Computed values

orthorhombic Br6Cs2HgTa in Pmmn; r2SCAN+rVV10; band centre from the valence band top (filled shells, Br 4p) -3.67 eV
monoclinic Ag5Ba2LaSe6 in C2/m; r2SCAN+rVV10; band centre from the valence band top (filled shells, La 4f) -1.42 eV; electrons per atom (filled shells, Se 4p) 5.0; band centre from the valence band top (filled shells, Se 4p) -2.45 eV
Cs2BaUSe4 in P2/m; r2SCAN+rVV10; band centre from the valence band top (filled shells, U 5f) -0.82 eV; electrons per atom (filled shells, Se 4p) 4.9; band centre from the valence band top (filled shells, Se 4p) -2.09 eV
orthorhombic La2PdTe3 in Pnma; r2SCAN+rVV10; band centre from the valence band top (filled shells, Te 5s) -11.28 eV; electrons per atom (filled shells, Te 5p) 4.4; band centre from the valence band top (filled shells, Te 5p) -2.92 eV
triclinic AuBr7Te in P-1; r2SCAN+rVV10; band centre from the valence band top (filled shells, Br 4p) -1.76 eV
monoclinic AgBaLuS2Te in P2_1/m; r2SCAN+rVV10; band centre from the valence band top (filled shells, S 3p) -3.75 eV
triclinic Al2FeSSe3 in P1; r²SCAN; band centre from the valence band top (filled shells, S 3p) -3.69 eV
orthorhombic InLiNa2Sb2 in Ibam; r2SCAN+rVV10; band centre from the valence band top (filled shells, Sb 5p) -1.81 eV